DFT results

HgGaSbTe (R3m)
functional: r2SCAN+rVV10
average on-site force constant of Hg: 73 N/m
average on-site force constant of Ga: 118 N/m
average on-site force constant of Sb: 141 N/m
average on-site force constant of Te: 110 N/m

BaRhSbO6 (P312)
functional: r2SCAN
average on-site force constant of Ba: 73 N/m
average on-site force constant of Rh: 609 N/m
average on-site force constant of Sb: 503 N/m
average on-site force constant of O: 207 N/m

LaTaO$_{4}$ (C2/c, #15)
functional: r2SCAN
average on-site force constant of La: 198 N/m
average on-site force constant of Ta: 612 N/m
average on-site force constant of O: 211 N/m

LiGa(NH2)4 (P21)
functional: r2SCAN+rVV10
average on-site force constant of Li: 78 N/m
average on-site force constant of Ga: 357 N/m
average on-site force constant of N: 599 N/m
average on-site force constant of H: 261 N/m

HoMoB4 (Pbam)
functional: r2SCAN
average on-site force constant of Ho: 199 N/m
average on-site force constant of Mo: 402 N/m
average on-site force constant of B: 253 N/m

BaV$_{6}$O$_{11}$ (Cmcm, #63)
functional: r2SCAN+U
average on-site force constant of Ba: 115 N/m
average on-site force constant of V: 296 N/m
average on-site force constant of O: 190 N/m

TlAgThSe3 (Cmcm)
functional: r2SCAN+rVV10
average on-site force constant of Tl: 18 N/m
average on-site force constant of Ag: 63 N/m
average on-site force constant of Th: 157 N/m
average on-site force constant of Se: 91 N/m

Zr$_{3}$Ni$_{4}$Sb$_{2}$As$_{2}$ (I-42m, #121)
functional: r2SCAN
average on-site force constant of Zr: 204 N/m
average on-site force constant of Ni: 135 N/m
average on-site force constant of Sb: 193 N/m
average on-site force constant of As: 128 N/m